{"formula": "Nb2Se9", "sg": "P-1, #2", "case": "Sb_Se center, 2i site, fractional coordinates 0.08, 0.84, 0.17, growth regime where this defect forms most readily", "xc": "r²SCAN+rVV10 with HSE06 band edges", "remark": "further charges may be stable", "formation energy E_f of the defect with charge 0 for a Fermi level at the top of the valence band [eV]": 1.73, "formation energy E_f of the defect with charge -1 for a Fermi level at the top of the valence band [eV]": 2.38}
{"formula": "Ca2Pd3Au", "sg": "R-3m, #166", "xc": "r2SCAN", "mean atomic volume [A^3/atom]": 19.4}
{"formula": "Ti4GeN3", "sg": "P63/mmc, #194", "case": "C_N center (site 1 of 2), 16.7% C doping", "xc": "r2SCAN", "a-axis lattice constant [Å]": 3.012, "cell length c [Å]": 22.75, "mean distance between the dopant and its 6 nearest neighbours [Å]": 2.137, "lattice volume change on a per-atom basis [%]": 0.660}
{"formula": "c-Si", "case": "nearest-neighbor Sn_Si–Sb_Si pair", "xc": "HSE06", "remark": "shallow levels aren't counted", "only stable charge state [e]": 1}
{"formula": "Sr2NiPdAl4", "sg": "Amm2, #38", "xc": "r2SCAN", "Ni 3d orbital occupancy per atom": 9.0, "occupied Ni 3d band centre relative to EF [eV]": -1.99, "Pd 4d orbital occupancy per atom": 9.4, "occupied Pd 4d band centre relative to EF [eV]": -3.91, "Al 3p orbital occupancy per atom": 2.5, "occupied Al 3p band centre relative to EF [eV]": -2.61}
{"formula": "Li5NbO5", "sg": "C2/m, #12", "xc": "r2SCAN", "energy above hull (E_hull) [meV/atom]": 10, "cohesive energy [eV/atom]": 5.05, "ρ_calc [g cm⁻³]": 3.24}
{"formula": "ZrO2", "sg": "Pca21", "case": "N on O's site, site 4a at 0.13 0.43 0.36", "xc": "HSE06", "remark": "further charges may be stable", "ZPL (e⁻ capture at q = 0) [eV]": 3.32, "dFC (electron capture, initial charge state 0) [eV]": 1.20, "avg. phonon energy (e⁻ capture at q = 0) [meV]": 55, "lower bound on the HR factor for electron capture at charge 0": 21.8, "classical barrier for nonradiative electron capture in the 0 charge state [eV]": 0.94, "peak emission energy Eem for electron capture at charge 0 (if radiative) [eV]": 2.12}
{"formula": "Ba4Al6O12Te", "sg": "I-43m, #217", "case": "constrained to the Sr4Al6O12Te lattice", "xc": "r2SCAN", "remark": "doubtful", "hole effective mass (harmonic mean over directions) [m_0]": 2.107}
{"formula": "LiScPb2O6", "sg": "R3, #146", "xc": "r2SCAN", "calculated Eg^dir [eV]": 1.573}
{"formula": "Ca2Rh4PtB4", "sg": "Fmmm", "xc": "r2SCAN", "shortest Rh–B distance [Å]": 2.10, "shortest Pt–B distance [Å]": 2.17, "shortest Ca–B distance [Å]": 3.00}
{"formula": "CdI2-type SiS2", "xc": "HSE06+D3", "net spin moment [μ_B/atom]": 0.00}
{"formula": "N-Nb2O5", "case": "V_O center, lattice site 4i, frac. coords [0.3, 0, 0.78]", "xc": "DD-RSH-CAM", "remark": "further charges may be stable; By its imaginary polar vibration the perfect crystal would distort at 0 K, and these numbers are for the undistorted form", "(+2/+1) double donor level above the valence band [eV]": 3.01, "(+2/+1) double donor level below the conduction band [eV]": 1.16}
{"formula": "MgCd3Te4", "sg": "Amm2, #38", "case": "Cr_Mg center", "xc": "HSE06", "(+1/0) donor level above the valence band [eV]": 0.03, "(+1/0) donor level below the conduction band [eV]": 1.88, "(0/-1) acceptor level above the valence band [eV]": 1.47, "(0/-1) acceptor level below the conduction band [eV]": 0.45}
{"formula": "CH14CoN11O7", "sg": "I41md, #109", "xc": "r²SCAN+rVV10 shifted to the HSE06 gap", "refractive index in the long-wavelength limit": 1.76, "high-frequency dielectric constant ε∞": 3.09, "refractive index at 589 nm": 1.80, "zero-frequency electronic birefringence Δn(0)": 0.153, "birefringence at 589 nm": 0.190, "Abbe number (νd)": 24}
{"formula": "Cs2K3TlCl6", "sg": "C2/m, #12", "xc": "r²SCAN+rVV10", "density of states effective mass for electrons [m_0]": 1.1, "CB effective density of states at 300 K [cm⁻³]": 3e+19, "energy of the next conduction band above the lowest one [eV]": 0.44, "effective hole mass [m_0]": 5.0, "effective hole mass for density of states calculations [m_0]": 5.1, "effective DOS Nv (T = 300 K) [cm⁻³]": 2.9e+20}
{"formula": "NiIrSi2", "sg": "Pmc21, #26", "xc": "r2SCAN", "bare intraband plasma frequency ħω_p [eV]": 3.72, "lowest bare plasma energy over all polarisations [eV]": 2.56, "energy of the lowest-lying plasmon [eV]": 21.30, "opaque-surface solar absorptance α_sol [%]": 53, "luminous transmittance T_lum for a 10 nm thin film [%]": 27, "width of the hyperbolic frequency range [eV]": 0.00}
{"formula": "Zr2InN", "sg": "P63/mmc, #194", "xc": "r2SCAN", "ratio of the two largest principal plasma energies (smaller/larger)": 1, "solar absorptance αs (flat surface) [%]": 45, "luminous transmittance in daylight (10 nm film) [%]": 19, "localised surface plasmon Q factor (−ε1/ε2) for 633 nm light": 0.00, "reflectance (633 nm) [%]": 53, "reflectance difference between polarizations at 633 nm [points]": 4}
{"formula": "C32H22CuN8O4S4", "sg": "P1, #1", "xc": "HSE06", "max. abs. magnetic moment per Cu atom (within atomic spheres) [μB]": 0.47}
{"formula": "YSnF7", "sg": "P21/c", "xc": "r2SCAN", "K/G": 1.46, "longitudinal elastic wave velocity (vl) [km s⁻¹]": 4.85, "shear sound velocity [km s⁻¹]": 2.90, "mean sound speed [km s⁻¹]": 3.21, "Debye characteristic temperature [K]": 392, "κL,min [W/(m·K)]": 1.0}
{"formula": "C12H8F6O3", "sg": "P-1, #2", "xc": "r²SCAN+rVV10 shifted to the HSE06 gap", "refractive index in the long-wavelength limit": 1.67, "high-frequency dielectric constant ε∞": 2.80, "refractive index at 589 nm": 1.71, "zero-frequency electronic birefringence Δn(0)": 0.346, "birefringence at 589 nm": 0.400, "Abbe number (νd)": 21}
{"formula": "CaFeSi2O6 hedenbergite", "xc": "HSE06", "max. abs. magnetic moment per Fe atom (within atomic spheres) [μB]": 3.49}
{"formula": "Fe2RhO6", "sg": "P42/mnm, #136", "xc": "r²SCAN+U", "ρλ figure of merit along the worst transport axis [×10⁻¹⁶ Ω m²]": 88.9, "transport spin polarization Pt [%]": 100}
{"formula": "Ba2Mg15Al2", "sg": "R-3m, #166", "xc": "r2SCAN", "imaginary dielectric function ε2 (interband only) at 3 eV": 6.1, "imaginary dielectric function ε2 (interband only) at 5 eV": 1.3}
{"formula": "CuScO", "sg": "P4/nmm", "xc": "r2SCAN", "formation energy [eV/atom]": -2.02}